DFT results

Compound & Symmetry & Case & Method & Remark & Result \\
\hline
CaLuThB3N6 & P-1 & partner: Ag(001), face: (0 1 0) & r²SCAN+rVV10 & - & interfacial adhesion work W$_{adh}$ with Ag(001) at the r²SCAN+rVV10 level 1.23 J/m2; W$_{ad}$/W$_{coh}$ with Ag(001) (r²SCAN+rVV10) 0.48; Ag(001) interface energy σ$_{int}$ from r2SCAN+rVV10 1.56 J/m2 \\
HfZnIn$_{2}$ & P4/mmm, tetragonal & - & DFT (r2SCAN) & - & elastic tensor component C$_{11}$ 167 GPa; elastic tensor component C$_{12}$ 55.9 GPa; elastic tensor component C$_{13}$ 62.2 GPa; elastic tensor component C$_{33}$ 171 GPa; elastic tensor component C$_{44}$ 52.6 GPa; elastic tensor component C$_{66}$ 53.9 GPa \\
Ba2TmInSe5 & Cmc21 & at 300 K & r²SCAN+rVV10 & - & ω at 50% κ$_{ph}$ accumulation 35 cm⁻¹; ω at 90% κ$_{ph}$ accumulation 89 cm⁻¹ \\
ScAg$_{3}$Zn$_{8}$ & P3m1, trigonal & v$_{Zn}^{×}$ center, zinc-rich environment & DFT (r2SCAN) & - & defect formation energy 0.3 eV \\
hexagonal Sr (0001) grown on cubic K$_{2}$SiF$_{6}$ (111) & - & - & r²SCAN+rVV10 & - & shortest interfacial contact distance 3.29 Å; interfacial dipole 1.50 eV \\
Ra$_{2}$CoSi$_{2}$O$_{7}$ & C2/c, monoclinic & - & PBEsol+DMFT at 600 K & - & proportion of states on the magnetic ions at that gap's poorer edge 46 % \\
Al$_{2}$WO$_{6}$ & P4$_{2}$/mnm, tetragonal & p-type transport & r²SCAN + SOC & - & Seebeck coefficient S at T = 300 K and doping concentration 1e+18 cm⁻³ 561 μV K⁻¹; Seebeck coefficient S at T = 300 K and doping concentration 1e+19 cm⁻³ 364 μV K⁻¹; Seebeck coefficient S at T = 300 K and doping concentration 1e+20 cm⁻³ 177 μV K⁻¹; Seebeck coefficient S at T = 300 K and doping concentration 1e+21 cm⁻³ 48 μV K⁻¹ \\
InGa$_{2}$P$_{3}$ & I-4m2, tetragonal & at a pressure of 4 GPa & DFT (r2SCAN) & - & lowest zone-center optical phonon frequency (negative if imaginary) 72.90 cm⁻¹; mean κ$_{lat}$ (T = 300 K) 53.82 W/m-K; lattice thermal conductivity perpendicular to the c axis at 300 K 60.93 W/m-K; lattice thermal conductivity (κ$_{xx}$ + κ$_{yy}$ + κ$_{zz}$)/3 at 300 K with one isotope per element 56.65 W/m-K \\
Sr$_{2}$AuGa$_{2}$ & C2/m, monoclinic & - & DFT (r2SCAN) & - & shear modulus μ 17.2 GPa; tensile modulus 45.1 GPa; Poisson ratio 0.31; mass density 6.15 g/cm3; K 36.8 GPa; universal anisotropy 1.4 \\
Na$_{2}$AgSb & Cmcm, orthorhombic & - & HSE06 + SOC & - & intrinsic S$_{aa}$(600 K) 147 μV K⁻¹; intrinsic S$_{aa}$(900 K) -91 μV K⁻¹; thermoelectric power of the undoped crystal parallel to the b axis at 600 K -724 μV K⁻¹; thermoelectric power of the undoped crystal parallel to the b axis at 900 K -363 μV K⁻¹; intrinsic S$_{cc}$(600 K) -149 μV K⁻¹; intrinsic S$_{cc}$(900 K) -188 μV K⁻¹ \\
Cu$_{2}$MgO$_{4}$ & R3m, rhombohedral & evaluated at temperature T = 600 K & DFT (r2SCAN) & - & lattice contribution to the thermal conductivity parallel to a 6.1 W/m-K; κ$_{L}$ along b 6.1 W/m-K; lattice thermal conductivity along the c axis 5.3 W/m-K \\
RbTmP$_{4}$O$_{12}$ & P2$_{1}$/c, monoclinic & N$_{O}$ center, Wyckoff site 4e at 0.27, 0.05, 0.6, growth conditions giving the lowest defect formation energy & r²SCAN with HSE06 band edges & further charges may be stable & defect formation energy E^f for a mid-gap Fermi level 1.07 eV \\
LaPt & Cmcm, orthorhombic & - & DFT (r2SCAN) & - & elastic tensor component C$_{11}$ 120 GPa; elastic tensor component C$_{12}$ 68.7 GPa; elastic tensor component C$_{13}$ 75.6 GPa; elastic tensor component C$_{22}$ 111 GPa; elastic tensor component C$_{23}$ 86.3 GPa; elastic tensor component C$_{33}$ 114 GPa \\
RbLuHgS$_{3}$ & Cmcm, orthorhombic & - & r²SCAN+rVV10 & - & average electron effective mass 0.38 m_0 \\
α-quartz-type BPO$_{4}$ & - & - & DFT (r2SCAN) & - & VB1–VB2 splitting 0.03 eV \\
SrScOsO6 & P312 & - & DFT (r2SCAN) & - & mean Bader effective charge Q$_{B}$ of Sr 1.71 e; mean Bader effective charge Q$_{B}$ of Sc 2.09 e; mean Bader effective charge Q$_{B}$ of Os 2.78 e; mean Bader effective charge Q$_{B}$ of O -1.10 e \\
YSn & Cmcm & - & DFT (r2SCAN) & - & volume magnetization μ$_{0M}$ 0.020 T; spin polarization ratio at the Fermi level -9 % \\
AlSiO$_{3}$ & P-31m, trigonal & free carriers (electrons) & r²SCAN + SOC & - & maximum PF/τ at 300 K 33 ×10¹⁰ W/(m K² s); maximum PF/τ at 600 K 47 ×10¹⁰ W/(m K² s); maximum PF/τ at 900 K 53 ×10¹⁰ W/(m K² s) \\
Y2MgAu3Zn4 & P-4m2 & - & DFT (r2SCAN) & - & hyperbolic window width 0.00 eV; avg. Im ε$_{inter}$ for λ from 800 to 2500 nm 33 \\
CoFe2O4 & Imma & - & B3LYP & in the model cell's axes, which needn't be the real crystal's & elastic stiffness c11 303 GPa; elastic stiffness c12 110 GPa; elastic stiffness c13 142 GPa; elastic stiffness c33 258 GPa; elastic stiffness c44 84.0 GPa; elastic stiffness c66 56.0 GPa \\
Sc$_{2}$Ir$_{2}$Ga & Immm, orthorhombic & - & DFT (r2SCAN) & - & bare conduction-electron plasma energy E$_{p}$ 3.87 eV; lowest principal unscreened plasma frequency 2.94 eV; position of the lowest plasmon resonance 12.28 eV; solar-weighted absorptance of an optically thick sample 48 %; light transmittance τ$_{v}$ of a 10 nm layer 35 %; hyperbolic window width 0.00 eV \\
F-43m SiGe(110) on Pnnm RuP2(010) & - & - & r²SCAN+rVV10 & - & ideal work of separation (W$_{sep}$) 1.83 J/m2; shortest interfacial contact distance 2.24 Å; interfacial dipole -0.640 eV \\
RhCo3Zn4 & P4/mmm & - & hybrid DFT (HSE06) & doubtful: the cell isn't fully relaxed & lowest zone-center optical phonon frequency (negative if imaginary) 56.55 cm⁻¹ \\
LaTi$_{x}$Co$_{1-x}$O$_{3}$ (x = 0.75) & Pnma, orthorhombic & disordered solid solution & r²SCAN+U & - & avg. NN spacing (Ti–O) 2.02 Å; avg. NN spacing (Co–O) 2.11 Å \\